According to PET-OMat-S (machine-learned potential), V (Fm-3m) has a unit cell volume (4 atoms) of 55.50 Å³. At the r²SCAN level, Ca3H5Br (Cmcm) shows a unit-cell volume (36 atoms) of 508.7 Å³. According to PBEsol, AgInAu4 (R3) has a volume of the conventional unit cell (hexagonal axes) of 317.6 Å³ and a number of formula units Z of 3. At the PBEsol level, beta-pyrochlore Os2CsO6 shows a unit cell volume (72 atoms) of 1040 Å³ and a volume per atom of 14.45 Å³. At the r²SCAN+D3(BJ)-ATM level, Ti6AgIn (Pm-3) shows a cell volume of 136.7 Å³, a number of atoms in the cell of 8 and a volume per atom of 17.08 Å³. According to r²SCAN+D4, La4SbO4I (Cmmm) has a cell volume (Z = 2) of 451.2 Å³. At the r²SCAN level, Zn2InSn2 (P4/mbm) shows a volume of the conventional unit cell (10 atoms) of 220.7 Å³. According to r²SCAN, Mn2HfC2 (P-3m1) has a unit cell volume of 53.35 Å³ and a number of atoms in the cell of 5.